PET-OMat-S (machine-learned potential) run on Pb3Si5C4Ge4 in Pm, monoclinic finished: cell volume V = 289.9 Å³, number of atoms in the cell = 16
r²SCAN+U run on AgVO3 in Pm, monoclinic finished: cell volume V (5 atoms) = 61.80 Å³, volume per atom = 12.36 Å³
r2SCAN run on Mn2Pd5Si in Pbam, orthorhombic (remark: not the ground state) finished: cell volume V = 232.8 Å³, number of atoms in the cell = 16
MACE-MPA-0 (machine-learned potential) run on Cd3ZnTe4 in Cm finished: cell volume V = 558.6 Å³, number of formula units Z = 2
HSE06 run on YbNi2As2 in Fmmm, orthorhombic finished: cell volume V = 321.4 Å³, number of atoms in the cell = 20, volume per atom = 16.07 Å³
r2SCAN run on Ca4TlPb3 in I4/mmm, tetragonal finished: cell volume V = 467.0 Å³, number of atoms in the cell = 16
HSE06 run on CsRbV2P4 in F-43m, cubic finished: cell volume V (32 atoms) = 1018 Å³
r2SCAN run on CdCrO4 in Cmcm, orthorhombic finished: cell volume V (24 atoms) = 343.9 Å³
PBEsol run on TcPdO4 in P2_1/c, monoclinic finished: cell volume V (12 atoms) = 129.1 Å³
MACE-MPA-0+D3(BJ) (machine-learned potential) run on WMoS2Se2 in Pm, monoclinic finished: cell volume V = 230.0 Å³, number of formula units Z = 2
PBEsol run on YBC in P-6m2, hexagonal finished: cell volume V (3 atoms) = 31.11 Å³
PBEsol run on Ta6Nb in R-3, rhombohedral finished: cell volume V (hexagonal axes, 21 atoms) = 370.1 Å³, volume per atom = 17.62 Å³
SevenNet-0 (machine-learned potential) run on InGaNAs in P3m1, trigonal finished: cell volume V = 79.83 Å³, number of atoms in the cell = 4
HSE06 run on MgCd2Zn3S6 in Cm finished: cell volume V (Z = 2) = 532.4 Å³, volume per atom = 22.18 Å³
MEAM (force field) run on L10 PdCu in P4/mmm finished: cell volume V (2 atoms) = 25.41 Å³
PBE run on Tb3Fe4Sn4 in Fmm2, orthorhombic finished: cell volume V = 949.5 Å³, number of formula units Z = 4